Calculated properties

cubic perovskite CaF3Rb by r2SCAN → unit-cell volume (5 atoms) 88.10 Å³
MoTaW2 (space group #71) by EAM (force field) → unit-cell volume 130.4 Å³, number of atoms in the cell 8, volume per atom 16.30 Å³
FeMnNi (space group #156) by PBE → unit-cell volume 32.03 Å³, number of formula units Z 1
Al2Ga3P4Sb (space group #160) by r2SCAN → unit-cell volume (hexagonal axes) 657.2 Å³, number of formula units Z 3
CGaTaTi (space group #164) by PBEsol → unit-cell volume 109.4 Å³, number of formula units Z 2
BClMg2N2 (space group #15) by r2SCAN → unit-cell volume 357.6 Å³, number of formula units Z 4
B4CeO12Sc3 (space group #155) by r2SCAN → unit-cell volume (hexagonal axes, Z = 3) 664.2 Å³
Ca3WO6 (space group Fm-3m) by PBEsol → unit-cell volume (Z = 4) 543.3 Å³
CdLa2 (space group #63) by r2SCAN → unit-cell volume (Z = 4) 396.3 Å³
B13P2 (space group #166) by r2SCAN → unit-cell volume (hexagonal axes) 403.9 Å³, number of atoms in the cell 45
AuAc3O6 (space group P2/m) by r2SCAN → unit-cell volume (Z = 1) 170.1 Å³, volume per atom 17.01 Å³
EuFeH6K (space group #216) by r2SCAN → unit-cell volume (36 atoms) 415.4 Å³, volume per atom 11.54 Å³
CuMgP2Y (space group #156) by PET-OMat-S (machine-learned potential) → unit-cell volume (Z = 1) 95.35 Å³
GaMg4Sn (space group #123) by r2SCAN+D3(BJ) → unit-cell volume (6 atoms) 140.9 Å³
AlNaSSe2SiTe (space group #1) by r2SCAN+rVV10 → unit-cell volume 190.6 Å³, number of atoms in the cell 7
Ga2NAs (space group P3m1) by LAK → unit-cell volume (4 atoms) 70.02 Å³
cubic perovskite FeO3Sr (space group #221) by LDA → unit-cell volume (Z = 1) 52.43 Å³
S4SnW (space group #10) by optB88-vdW → unit-cell volume (6 atoms) 131.2 Å³
CoCu2In2 (space group P3m1) by PET-OMat-S (machine-learned potential) → unit-cell volume (Z = 1) 83.08 Å³, volume per atom 16.62 Å³
CdSn2Te3 (space group #164) by PBE → unit-cell volume 187.4 Å³, number of atoms in the cell 6
AsCa2NO3 (space group #62) by r2SCAN → unit-cell volume 379.7 Å³, number of atoms in the cell 28
HfTaSb (space group I4/mmm) by r2SCAN → unit-cell volume (Z = 4) 249.0 Å³
CsMgP (space group #129) by PBEsol → unit-cell volume 169.2 Å³, number of formula units Z 2
Hf2N6ScTi3 (space group #12) by r2SCAN → unit-cell volume (24 atoms) 252.0 Å³, volume per atom 10.50 Å³